r2SCAN predicts that Fe2Bi3 (R-3c) has a ρλ product along the least favorable axis of 27.2 ×10⁻¹⁶ Ω m². r2SCAN predicts that vanadium digermanide (VGe2) (I4/mmm) has a ρλ product along the least favorable axis of 16.2 ×10⁻¹⁶ Ω m².